Simulation summary

[r2SCAN meta-GGA] tetragonal Sc-Ni-Ru compound Sc₄Ni₃Ru (space group P4/mmm): abs. cross section per particle volume (small sphere in water, 400–700 nm) = 18 μm²/μm³, abs. cross section per particle volume (small sphere in water, 700–1350 nm) = 7.7 μm²/μm³
[r2SCAN meta-GGA] Ti4InGaN2 (space group P-6m2): abs. cross section per particle volume (small sphere in water, 400–700 nm) = 14 μm²/μm³, abs. cross section per particle volume (small sphere in water, 700–1350 nm) = 5.1 μm²/μm³
[r2SCAN meta-GGA] cubic Ca-Mg-Pt compound CaMgPt₄ (space group F-43m): abs. cross section per particle volume (small sphere in water, 400–700 nm) = 18 μm²/μm³, abs. cross section per particle volume (small sphere in water, 700–1350 nm) = 5.0 μm²/μm³
[r2SCAN meta-GGA] cubic Laves phase LuCo2 (space group Fd-3m): abs. cross section per particle volume (small sphere in water, 400–700 nm) = 15 μm²/μm³, abs. cross section per particle volume (small sphere in water, 700–1350 nm) = 3.7 μm²/μm³
[r2SCAN meta-GGA] Cu3As (space group Pmmn): abs. cross section per particle volume (small sphere in water, 400–700 nm) = 13 μm²/μm³, abs. cross section per particle volume (small sphere in water, 700–1350 nm) = 3.7 μm²/μm³
[r2SCAN meta-GGA] hexagonal CaRh₃SnSi (calcium rhodium tin silicide) (space group P-6m2): abs. cross section per particle volume (small sphere in water, 400–700 nm) = 24 μm²/μm³, abs. cross section per particle volume (small sphere in water, 700–1350 nm) = 3.9 μm²/μm³
[r2SCAN meta-GGA] orthorhombic Zr-Ir-Zn compound Zr₆IrZn₅ (space group Cmmm): abs. cross section per particle volume (small sphere in water, 400–700 nm) = 14 μm²/μm³, abs. cross section per particle volume (small sphere in water, 700–1350 nm) = 4.4 μm²/μm³
[r2SCAN meta-GGA] cubic Ti-Cr-Ir-Al compound TiCrIrAl (space group F-43m): abs. cross section per particle volume (small sphere in water, 400–700 nm) = 8.8 μm²/μm³, abs. cross section per particle volume (small sphere in water, 700–1350 nm) = 1.9 μm²/μm³
[r2SCAN meta-GGA] tetragonal YbAgAuSi₂ (ytterbium silver gold silicide) (space group I-4m2): abs. cross section per particle volume (small sphere in water, 400–700 nm) = 17 μm²/μm³, abs. cross section per particle volume (small sphere in water, 700–1350 nm) = 9.1 μm²/μm³
[r2SCAN meta-GGA] tetragonal Cu-Ag compound CuAg₂ (space group I4/mmm): abs. cross section per particle volume (small sphere in water, 400–700 nm) = 38 μm²/μm³, abs. cross section per particle volume (small sphere in water, 700–1350 nm) = 0.76 μm²/μm³
[r2SCAN meta-GGA] orthorhombic PdPt₂As (palladium platinum arsenide) (space group Cmcm): abs. cross section per particle volume (small sphere in water, 400–700 nm) = 14 μm²/μm³, abs. cross section per particle volume (small sphere in water, 700–1350 nm) = 4.6 μm²/μm³
[r2SCAN meta-GGA] CaSi2 (space group P63mc): abs. cross section per particle volume (small sphere in water, 400–700 nm) = 6.0 μm²/μm³, abs. cross section per particle volume (small sphere in water, 700–1350 nm) = 1.6 μm²/μm³
[r2SCAN meta-GGA] tetragonal Zr-Cu-Ag compound Zr₂Cu₂Ag (space group P4/mbm): abs. cross section per particle volume (small sphere in water, 400–700 nm) = 16 μm²/μm³, abs. cross section per particle volume (small sphere in water, 700–1350 nm) = 6.4 μm²/μm³
[r2SCAN meta-GGA] Ba2Au5Al5 (space group Amm2): abs. cross section per particle volume (small sphere in water, 400–700 nm) = 16 μm²/μm³, abs. cross section per particle volume (small sphere in water, 700–1350 nm) = 5.1 μm²/μm³
[r2SCAN meta-GGA] hexagonal SrCaNi₄Si₂ (strontium calcium nickel silicide) (space group P-6m2): abs. cross section per particle volume (small sphere in water, 400–700 nm) = 27 μm²/μm³, abs. cross section per particle volume (small sphere in water, 700–1350 nm) = 5.9 μm²/μm³
[r2SCAN meta-GGA] monoclinic Mg-Pd-Bi compound Mg₈Pd₂Bi (space group C2/m): abs. cross section per particle volume (small sphere in water, 400–700 nm) = 17 μm²/μm³, abs. cross section per particle volume (small sphere in water, 700–1350 nm) = 3.9 μm²/μm³
[r2SCAN meta-GGA] orthorhombic Mg-Cu-Au compound Mg₅CuAu₆ (space group Immm): abs. cross section per particle volume (small sphere in water, 400–700 nm) = 11 μm²/μm³, abs. cross section per particle volume (small sphere in water, 700–1350 nm) = 2.3 μm²/μm³
[r2SCAN meta-GGA] trigonal HfNbGeC (space group P-3m1): abs. cross section per particle volume (small sphere in water, 400–700 nm) = 13 μm²/μm³, abs. cross section per particle volume (small sphere in water, 700–1350 nm) = 5.8 μm²/μm³
[r2SCAN meta-GGA] Ni9GaSb2 (space group P4/mmm): abs. cross section per particle volume (small sphere in water, 400–700 nm) = 20 μm²/μm³, abs. cross section per particle volume (small sphere in water, 700–1350 nm) = 2.9 μm²/μm³
[r2SCAN meta-GGA] cubic Na-Sr-Rh compound Na₂Sr₆Rh (space group Fm-3m): abs. cross section per particle volume (small sphere in water, 400–700 nm) = 63 μm²/μm³, abs. cross section per particle volume (small sphere in water, 700–1350 nm) = 8.3 μm²/μm³
[r2SCAN meta-GGA] Ho2CdGe2 (space group P4/mbm): abs. cross section per particle volume (small sphere in water, 400–700 nm) = 11 μm²/μm³, abs. cross section per particle volume (small sphere in water, 700–1350 nm) = 5.0 μm²/μm³
[r2SCAN meta-GGA] HfAg2Zn9 (space group R-3m): abs. cross section per particle volume (small sphere in water, 400–700 nm) = 9.9 μm²/μm³, abs. cross section per particle volume (small sphere in water, 700–1350 nm) = 4.2 μm²/μm³
[r2SCAN meta-GGA] monoclinic Ca₂In₃Si₂ (calcium indium silicide) (space group C2/m): abs. cross section per particle volume (small sphere in water, 400–700 nm) = 14 μm²/μm³, abs. cross section per particle volume (small sphere in water, 700–1350 nm) = 4.6 μm²/μm³
[r²SCAN+rVV10] orthorhombic Na₃PtSb₂ (sodium platinum antimonide) (space group Immm): abs. cross section per particle volume (small sphere in water, 400–700 nm) = 11 μm²/μm³, abs. cross section per particle volume (small sphere in water, 700–1350 nm) = 4.6 μm²/μm³